{"compound": "substitutional Ga on the Si site at the ScSi(010)/Si(001) interface", "system": "0.42×10¹⁴/cm²", "method": "r²SCAN", "remark": "the reference site may not be converged; an idealized interface; this method failed its lab check", "segregation energy from bulk Si [eV]": -0.70, "impurity segregation energy (interface minus bulk ScSi) [eV]": -0.75}
{"compound": "Al in place of Ge or Si at the interface of NiSi0.5Ge0.5(010) on Si0.5Ge0.5(001)", "system": "1.62×10¹⁴ per cm²", "method": "r²SCAN", "remark": "an idealized interface; this method failed its lab check", "impurity segregation energy (interface minus bulk Si₀.₅Ge₀.₅) [eV]": -1.36, "impurity segregation energy (interface minus bulk NiSi₀.₅Ge₀.₅) [eV]": -0.01, "energy of partitioning from Si₀.₅Ge₀.₅ into NiSi₀.₅Ge₀.₅ [eV]": -1.35}
{"compound": "AlN on GaN(0001) with Cu incorporated interstitially at the interface", "system": "2.85×10¹⁴/cm²", "method": "r²SCAN", "impurity segregation energy (interface minus bulk GaN) [eV]": 0.24, "impurity segregation energy (interface minus bulk AlN) [eV]": -0.58, "energy of partitioning from GaN into AlN [eV]": 0.81}
{"compound": "O_As or O_P at the In₀.₅Ga₀.₅As/InP(001) interface", "system": "1.43×10¹⁴/cm²", "method": "r²SCAN", "impurity segregation energy (interface minus bulk InP) [eV]": -0.03, "impurity segregation energy (interface minus bulk In₀.₅Ga₀.₅As) [eV]": -0.25, "energy of partitioning from InP into In₀.₅Ga₀.₅As [eV]": 0.23}